DFT results

Calculations on Zn3PdSr2Ge4 (space group P-4m2) with r2SCAN meta-GGA yield an occupation n_4p per Ge atom of 3.6 and a germanium 4p band centre (filled states only, Fermi level at zero) of -2.80 eV.